A15 W3Si was studied in r2SCAN, where its unit-cell volume (Z = 2) equals 118.5 Å³. Within PBEsol, osmium diselenide (OsSe2) (Pa-3) is found to have a unit-cell volume (12 atoms) of 209.9 Å³ and a volume per atom of 17.49 Å³. S1 Se1 Te1 Y2 (Imm2) was studied in HSE06, where its cell volume equals 311.5 Å³ and its number of atoms in the cell equals 10. barium cuprate (BaCuO2) (Cmcm) was studied in MACE-MPA-0 (machine-learned potential), where its unit cell volume (16 atoms) equals 271.6 Å³ and its volume per atom equals 16.97 Å³. Cs1 Pb3 Tl4 (R-3m) was studied in r2SCAN, where its unit cell volume (hexagonal axes, 48 atoms) equals 1747 Å³. Within rev-vdW-DF2, SnGe3S2Se2 (Pm) is found to have a volume of the unit cell of 185.3 Å³ and a number of formula units Z of 1. Co1 Ni1 Pt1 (P3m1) was studied in EAM (force field), where its volume of the unit cell equals 36.64 Å³ and its number of atoms in the cell equals 3. As4 Ir3 La2 Mn1 (P-4m2) was studied in r2SCAN, where its unit-cell volume equals 190.7 Å³ and its number of formula units Z equals 1. Br2 H12 Sr6 Zn1 (P-3) was studied in r2SCAN, where its unit cell volume (21 atoms) equals 319.4 Å³. Within rev-vdW-DF2, I1 Mn2 P1 (P3m1) (remark: not the ground state) is found to have a volume of the conventional unit cell of 103.2 Å³ and a number of atoms in the cell of 4. C3 Ca2 (Pnnm) was studied in HSE06, where its volume of the unit cell equals 171.5 Å³ and its number of atoms in the cell equals 10. Within vdW-DF-cx, Cu1 Sn1 (R-3m) is found to have a cell volume V (hexagonal axes) of 110.5 Å³ and a number of formula units Z of 3. Mg1 Sb4 Si2 Zn1 (I-4) was studied in HSE06, where its unit-cell volume equals 461.4 Å³ and its number of formula units Z equals 2. ordered Sb2Se1.5Te1.5 (C2/m) was studied in r2SCAN+D3(BJ)-ATM+SOC, where its cell volume V equals 610.4 Å³ and its number of atoms in the cell equals 20. Within GFN1-xTB (tight binding), Ga2 In1 P3 (Imm2) is found to have a conventional cell volume (Z = 2) of 280.6 Å³. Within rVV10, Ni2 S1 (Cmcm) is found to have a volume of the conventional unit cell of 177.0 Å³ and a number of atoms in the cell of 12. Within PBEsol, MgPtZn2 (I4/mmm) is found to have a cell volume V (8 atoms) of 116.2 Å³. Within HSE06, O6 Ra1 Sb2 (P-31m) is found to have a unit cell volume of 147.4 Å³ and a number of formula units Z of 1. Within r2SCAN+rVV10, WPtS4 (P-3m1) is found to have a unit cell volume of 112.9 Å³ and a number of atoms in the cell of 6. Within r2SCAN, Ag1 Al1 Ga2 La1 (I-4m2) is found to have a unit-cell volume (Z = 2) of 204.2 Å³. Within r2SCAN, O12 Sb2 W3 (P-3m1) is found to have a volume of the conventional unit cell (17 atoms) of 302.9 Å³ and a volume per atom of 17.82 Å³. Ge1 La1 Pt2 Sb1 (P21/m) was studied in r2SCAN, where its unit cell volume equals 211.4 Å³ and its number of formula units Z equals 2. Cd3 F2 O4 Si1 (P21/m) was studied in HSE06, where its unit cell volume (Z = 2) equals 271.2 Å³ and its volume per atom equals 13.56 Å³. Mg1 Pd1 Si2 Sr1 (I-4m2) was studied in LDA, where its volume of the unit cell equals 187.9 Å³ and its number of atoms in the cell equals 10.